DFT results

At the BLYP level, neodymium hexaboride (space group Pm-3m) shows a lattice parameter a of 4.164 Å. Measurements on it find a = 4.129 Å (CaB6 type, single crystal, X-ray diffraction).
According to PBEsol, NaLi2Sb (space group R3m) has a single-crystal elastic constant C33 of 23.92 GPa, a single-crystal elastic constant C44 of 6.33 GPa, a Hill-averaged Poisson ratio of 0.195, a longitudinal acoustic velocity (polycrystalline average) of 3.706 km s⁻¹, a polycrystalline shear wave velocity of 2.282 km s⁻¹ and a ΘD (elastic) of 258.1 K.